DFT results

| Compound | Symmetry | Case | measured | Functional | Remark | Result |
|---|---|---|---|---|---|---|
| Hf$_{4}$RhGa | #97 | - | - | r²SCAN | - | abs. cross section per particle volume (small sphere in water, 400–700 nm) 17 μm²/μm³; abs. cross section per particle volume (small sphere in water, 700–1350 nm) 3.8 μm²/μm³ |
| NbC8 | P6/mmm | - | - | r²SCAN | - | ΔH$_{f}$ 0.33 eV per atom |
| Co$_{4}$SnS$_{8}$ | #216 | - | - | r²SCAN | - | Co-projected mean phonon frequency 246 1/cm; Sn-projected mean phonon frequency 151 1/cm; S-projected mean phonon frequency 285 1/cm |
| BiInS$_{2}$ | #166 | - | - | r²SCAN + SOC | The undoped crystal's own electrons and holes change the coefficient by 10 μV/K or more up to 10²¹ per cm³ at 300 K, up to 10²¹ at 600 K and up to 10²¹ at 900 K, and the second set's often at heavier doping and lower temperature too. Those values, of which some even have their sign reversed, hang on the overlap, and on giving electrons and holes the same relaxation time. r2SCAN can close a real gap. HSE06 gives these bands no gap | thermoelectric power of the undoped crystal at room temperature with density-of-states scattering 0 μV K⁻¹; thermoelectric power of the undoped crystal at 900 K with density-of-states scattering 1 μV K⁻¹ |
| CrZr$_{3}$Se$_{8}$ | #166 | - | - | r²SCAN+rVV10 | - | volume per atom 24.9 Å3/atom |
| Ne | P63/mmc | - | Ne (solid, Fm-3m): electron mass 0.5 m_e (from Wannier series of methyl iodide impurity, impurity absorption spectra) | LDA (VWN) | - | m$_{e}$* 0.76 m₀ |
| ZrRu$_{3}$B | #221 | - | - | GGA-PBEsol | without LO-TO splitting | top zone-centre optical mode 648 1/cm |
| C$_{10}$H$_{7}$F$_{3}$O$_{3}$ | #2 | - | - | r²SCAN+rVV10 | - | energy above hull (E$_{hull}$) 261 meV atom⁻¹; cohesive energy of the solid 5.12 eV per atom; density ρ 1.74 g/cc |
| Sr2ScRuO6 | Fm-3m | - | - | r²SCAN | not the ground state | cell parameter a 8.004 Å; density ρ 5.405 g/cc; ⟨d$_{NN}$⟩ 2.130 Å |
| WZnAl$_{2}$(100) surface | #119 | t$_{film}$ = 5.5 Å | - | r²SCAN+D3(BJ) | - | calculated bandgap 0.00 eV |
| BaHfN2 | P4/nmm | O on N's site, site 2c at 0.25 0.25 0.68 | - | r²SCAN with HSE06 band edges | - | (+/0) charge transition level above the VBM 2.28 eV; donor ionization energy (+/0) 0.01 eV |
| SrAl$_{2}$O(BO$_{3}$)$_{2}$ | #155 | - | - | r²SCAN | - | static dielectric constant 5.3 |
| ordered TeBrCl(01-3) surface | #1 | - | - | r²SCAN+rVV10 | - | surface energy σ 0.15 J/m^2 |
| CeIrGeH | #187 | - | - | r²SCAN | - | 450 nm reflectance 49 %; 550 nm reflectance 50 %; 633 nm reflectance 60 %; 650 nm reflectance 60 % |
| ZnAlAsSe | #160 | - | - | r²SCAN | - | high-frequency dielectric constant ε$_{∞}$ 7.30; ionic permittivity 2.66; optical index n 2.70; Δn 0.024; below-gap reflectance 0.211; electronic contribution to the polarizability 14.7 Å³ per formula unit |
| ordered AgInSe$_{0.5}$S$_{1.5}$ | #5 | - | - | r²SCAN+rVV10 and r²SCAN | - | average electronic contribution to the dielectric constant 7.01 |
| Sc3Ru3Ge2Si | P-62m | - | - | r²SCAN | - | unscreened Drude plasma energy 2.72 eV; smallest principal Drude plasma energy ħω_p 0.70 eV; energy of the lowest-lying plasmon 19.20 eV; solar absorptance at zero transmittance 46 %; daylight transmittance of a 10 nm film 24 %; hyperbolic bandwidth 0.27 eV |
| B20 PtAl | #198 | - | - | HSE | - | electronic density of states near the Fermi level (within about 0.2 eV) 0.156 states/eV per atom |
| La2Ni3P4 | P-4m2 | - | - | r²SCAN | - | volume per atom 16.7 Å3/atom |
| Bi12SnO20 | I23 | Al on Bi's site | - | the study of a defect (r²SCAN, against HSE06's band edges) | - | formation energy of the defect with the Fermi level at mid-gap, under growth conditions that favour it 1.51 eV; mid-gap defect formation energy minimised over sites and allowed chemical potentials 1.51 eV |
| ZrPt$_{2}$Se$_{5}$Te | #8 | - | - | SCAN+rVV10 | - | ΔH$_{f}$ -0.73 eV per atom |
| Bi2Ti4O11 | C2/c | Ti on Bi's site | - | r²SCAN with HSE06 band edges | further charges may be stable | ZPL position for hole capture by a center of charge 0 2.94 eV; Franck–Condon shift for hole capture at charge 0 0.88 eV; mean energy of the phonons coupled to hole capture by a centre of charge 0 69 meV; Huang–Rhys factor (lower bound) for hole capture in the 0 charge state 12.7; crossing-point barrier for nonradiative multiphonon hole capture by the center in charge state 0 1.20 eV; emission maximum assuming radiative hole capture by a center of charge 0 2.06 eV |
| NaTaN$_{2}$ | #166 | n-type conduction | - | r²SCAN + SOC | - | thermoelectric power at room temperature and a carrier density of 1e+18 cm⁻³ -564 μV K⁻¹; thermoelectric power at room temperature and a carrier density of 1e+19 cm⁻³ -367 μV K⁻¹; thermoelectric power at room temperature and a carrier density of 1e+20 cm⁻³ -181 μV K⁻¹; thermoelectric power at room temperature and a carrier density of 1e+21 cm⁻³ -59 μV K⁻¹ |
| sulvanite-type Cu$_{3}$VSe$_{4}$ (100) with a rhombohedral NaInS$_{2}$ (10-14) overlayer | - | - | - | r²SCAN+rVV10 | - | shortest interfacial contact distance 2.16 Å |